Simulation summary

formula, space group, method, result
ReO2N, Cmcm, r²SCAN+rVV10, static dielectric constant κ 12.2
KAlTe2, I4/mcm, r²SCAN+rVV10, atomic volume 31.7 Å³/atom